Computed values

Task: estimate the r2SCAN+rVV10 result for K2PbPaS4 in P2/m.
Answer: average K Bader charge 0.81 e, average Pb Bader charge 1.06 e, average Pa Bader charge 2.23 e and average S Bader charge -1.23 e

Task: estimate the r2SCAN with HSE06 band edges result for largely disordered Al$_3$Pt in contact with a-Al$_2$O$_3$, with 2 O/nm² at the interface (remark: a learned potential made the glass; doubtful).
Answer: p-SBH 4.616 eV

Q: What does DFT-r2SCAN give for HfO$_6$SnTi in #102 (T = 300 K)?
A: The ω at 50% κ$_{ph}$ accumulation is 63 cm-1 and the ω at 90% κ$_{ph}$ accumulation is 207 cm-1.

Q: What does r2SCAN+rVV10 give for Nb$_2$NiS$_4$Se$_2$ in #12?
A: The G-modulus is 24.6 GPa, the E-modulus is 62.1 GPa, the Poisson's ratio is 0.26, the D$_{calc}$ is 4.95 g/cc, the bulk modulus (K) is 33.1 GPa and the Ranganathan–Ostoja-Starzewski anisotropy index is 3.8.

Q: What does DFT-r2SCAN give for a nickel-on-iron substitution in FeNbRh$_6$ in #123 (site fraction 1/4)?
A: The energy of substitution is 0.84 eV.

Q: What does r2SCAN+rVV10 give for the bcc Mo(110)/orthorhombic Ag2BaSnSe4(100) interface (remark: this method failed a lab check: work of separation)?
A: The separation work is 2.19 J m-2.

Q: What does DFT-r2SCAN give for CrO$_6$Y$_2$ in #121?
A: The principal EFG component V$_{zz}$ at the Y site is -10.6 ×10²¹ V/m², the Y-site field-gradient asymmetry parameter is 0.18, the principal EFG component V$_{zz}$ at the Cr site is -1.44 ×10²¹ V/m², the Cr-site field-gradient asymmetry parameter is 0.00, the magnitude of e²qQ/h at the Cr site is 5.24 MHz and the highest NQR transition frequency for Cr is 2.62 MHz.

Q: What does r2SCAN+U give for O$_{24}$P$_6$Sb$_3$W in #146?
A: The formation energy from the elements is -2.13 eV/atom.